Within r²SCAN+U, triclinic CrTi5(PO4)6 (P1, no. 1) is found to have an O 2p PDOS per atom integrated over occupied states of 5.0 and a normalized first moment of the occupied O 2p projected density of states about the VBM of -5.59 eV.
Within r2SCAN meta-GGA, cubic UNpMnFe (F-43m, no. 216) is found to have a U 6d PDOS per atom integrated over occupied states of 3.1, a centroid of the occupied U 6d PDOS (E_F = 0) of -2.75 eV, a U 5f PDOS per atom integrated over occupied states of 3.0, a centroid of the occupied U 5f PDOS (E_F = 0) of -1.34 eV, a Np 6d PDOS per atom integrated over occupied states of 3.0 and a centroid of the occupied Np 6d PDOS (E_F = 0) of -2.71 eV.
Within r2SCAN meta-GGA, rhombohedral FrPd2O3 (R-3m, no. 166) is found to have a Pd 4d PDOS per atom integrated over occupied states of 8.4, a normalized first moment of the occupied Pd 4d projected density of states about the VBM of -2.94 eV, an O 2p PDOS per atom integrated over occupied states of 4.9 and a normalized first moment of the occupied O 2p projected density of states about the VBM of -4.33 eV.
Within r2SCAN meta-GGA, hexagonal Y3Mg3PtZn2 (P-62m, no. 189) is found to have an Y 4d PDOS per atom integrated over occupied states of 2.4, a centroid of the occupied Y 4d PDOS (E_F = 0) of -1.54 eV, a Pt 5d PDOS per atom integrated over occupied states of 9.3, a centroid of the occupied Pt 5d PDOS (E_F = 0) of -3.37 eV, a Zn 3d PDOS per atom integrated over occupied states of 9.9 and a centroid of the occupied Zn 3d PDOS (E_F = 0) of -7.13 eV.
tetragonal AuAlTe2 (P42/m, no. 84) was studied in r²SCAN+rVV10, where its Au 5d PDOS per atom integrated over occupied states equals 9.8, its normalized first moment of the occupied Au 5d projected density of states about the VBM equals -2.65 eV, its Al 3p PDOS per atom integrated over occupied states equals 1.8, its Te 5s PDOS per atom integrated over occupied states equals 1.7, its normalized first moment of the occupied Te 5s projected density of states about the VBM equals -10.47 eV and its Te 5p PDOS per atom integrated over occupied states equals 4.3.
Within r2SCAN meta-GGA, hexagonal SmH3 (P-3c1, no. 165) is found to have a Sm 5d PDOS per atom integrated over occupied states of 1.9, a normalized first moment of the occupied Sm 5d projected density of states about the VBM of -3.44 eV, a H 1s PDOS per atom integrated over occupied states of 1.2 and a normalized first moment of the occupied H 1s projected density of states about the VBM of -3.59 eV.
Within r²SCAN+rVV10, TaMo2Te2Se4 (P3m1) is found to have a Te 5p PDOS per atom integrated over occupied states of 4.1, a centroid of the occupied Te 5p PDOS (E_F = 0) of -3.23 eV, a Se 4p PDOS per atom integrated over occupied states of 4.2 and a centroid of the occupied Se 4p PDOS (E_F = 0) of -3.88 eV.
Within r2SCAN meta-GGA, hexagonal Li2Ni12P7 (P-6, no. 174) is found to have a Ni 3d PDOS per atom integrated over occupied states of 8.8, a centroid of the occupied Ni 3d PDOS (E_F = 0) of -2.70 eV, a P 3p PDOS per atom integrated over occupied states of 3.9 and a centroid of the occupied P 3p PDOS (E_F = 0) of -5.44 eV.